Compound & Space group & Theory & Result \\
\hline
Li1 Na14 & I4/m, no. 87 & r2SCAN & conventional cell volume (30 atoms) 1095 Å³ \\
Ba3SeO6 & R-3 & PET-OMat-S+D3(BJ) (machine-learned potential) & cell volume V (hexagonal axes, Z = 3) 485.7 Å³ \\